Within HSE, monoclinic C2H7MnO8P [P21/c, No. 14] is found to have a theoretical layer band gap of 5.39 eV. cubic YPd2Bi [Fm-3m, No. 225] was studied in r²SCAN, where its formation energy equals -0.76 eV/atom. Within r²SCAN+rVV10, NdRhO3 (100) (Pnma) on BiVO4 (010) (C2/c) is found to have a work of separation of 1.62 J/m², a shortest distance across of 2.05 Å and an interface dipole of -1.05 eV. Within r²SCAN+rVV10, rhombohedral La8Te4SeS3 [R-3m, No. 166] is found to have a nearest neighbours (La–S) of 2.93 Å, a nearest neighbours (La–Se) of 3.00 Å and a nearest neighbours (La–Te) of 3.21 Å.